When Mg8RuIn2 (Immm) is calculated with DFT-r2SCAN, the imaginary dielectric function ε2 (interband only) at 0.5 eV is 83, the imaginary dielectric function ε2 (interband only) at 0.75 eV is 49, the imaginary dielectric function ε2 (interband only) at 1 eV is 27, the imaginary dielectric function ε2 (interband only) at 1.25 eV is 19, the imaginary dielectric function ε2 (interband only) at 1.5 eV is 23 and the imaginary dielectric function ε2 (interband only) at 2 eV is 28.
We ran r²SCAN+U on corkite (PbFe₃PO₁₄SH₆) and found that its mean force-constant self-term for Pb is 62 N/m, its mean force-constant self-term for Fe is 276 N/m, its mean force-constant self-term for H is 248 N/m, its mean force-constant self-term for P is 962 N/m, its mean force-constant self-term for S is 1198 N/m and its mean force-constant self-term for O is 356 N/m.
When monocalcium aluminate-II (at 300 K) is calculated with DFT-r2SCAN, the heat-carrier mean free path (median) is 12 nm, the median group velocity vg of the heat carriers is 3.2 km s⁻¹ and the median lifetime of heat-carrying phonons is 3.8 ps.
We ran r²SCAN+rVV10 on Pnma Sb2S3(100) on Pnma LaCrO3(100) and found that its W_sep is 0.76 J/m², its shortest nearest-neighbor distance across the interface is 2.14 angstrom and its dipole potential step across the interface is 0.14 eV.
We ran MACE-MPA-0 (machine-learned potential) on tetragonal AlMoV₄ (P4/mmm) (at 4 GPa) and found that its min. optical phonon freq. at Γ (imag. as negative) is 92.20 cm^-1.
We ran DFT-HSE06 on cubic Ni₃MgS₄ (P4̄3m) and found that its DOS near EF (about ±0.2 eV) is 0.536 states/eV per atom.
When As incorporated on the O site (As(O)) in La₂₀Al₂₀O₆₀ glass (mean over sites) is calculated with DFT-r2SCAN (remark: the same calculation in HSE06 failed its lab check; a learned potential made the glass), the transition level ε(+/0) measured from the VBM is 2.39 eV, the transition level ε(0/−) measured from the VBM is 2.14 eV and the transition level ε(+/−) measured from the VBM is 2.27 eV.
When orthorhombic Ti₂S (Pnnm) is calculated with DFT-r2SCAN, the shear modulus of elasticity is 92 GPa and the elastic modulus is 231 GPa.
When tetragonal PtIrYGe₂ (P4/nmm) is calculated with DFT-r2SCAN, the yttrium 4d density of states at the Fermi energy per eV per yttrium atom is 0.58, the iridium 5d density of states at the Fermi energy per eV per iridium atom is 0.28, the platinum 5d density of states at the Fermi energy per eV per platinum atom is 0.21, the germanium 4s density of states at the Fermi energy per eV per germanium atom is 0.065 and the germanium 4p density of states at the Fermi energy per eV per germanium atom is 0.24.
When rhombohedral GaInMg₃O₆ (R3m) is calculated with DFT-PBEsol (remark: without LO-TO splitting), the top zone-centre optical mode is 675 cm^-1.
We ran r²SCAN+rVV10 on a film of hexagonal beryllium oxide (101̄0) on rhombohedral KErS₂(101̄4) and found that its W_sep is 1.18 J/m², its shortest nearest-neighbor distance across the interface is 2.28 angstrom and its dipole potential step across the interface is 0.795 eV.
When Cd2Zn3Te5 (I-4m2) is calculated with DFT-PBEsol, the theoretical smallest direct gap is 0.895 eV. Measurements on Cd0.4Zn0.6Te (alloy, zinc blende, F-43m) find an optical gap of 1.7 eV (film, direct; thermally evaporated, annealed at 400 C in Ar, UV-VIS-NIR spectroscopy).
When orthorhombic Al₆Ir (Cmcm) is calculated with DFT-PBEsol, the magnetic moment per atom is 0.00 μB per atom.
We ran DFT-r2SCAN on orthorhombic MoMgSc₂ (Pmmm) and found that its DOS at EF is 1.07 per eV per atom.
When cubic Ga₃RuHo (Pm3̄m) is calculated with DFT-r2SCAN, the cell volume per atom is 17.1 A^3/atom.
We ran r²SCAN+rVV10 on cubic cesium hexachloroprotactinate(IV) (Fm3̄m) (remark: without LO-TO splitting) and found that its top zone-centre optical mode is 309 cm^-1.